Computed values

calcium acetylide-III in C2/m / Meep, on r2SCAN with the gap of HSE06 / polarization extinction ratio (PER) of the wire grid at 248 nm: 6.9 dB / transmission of the wire grid at 248 nm: 78 %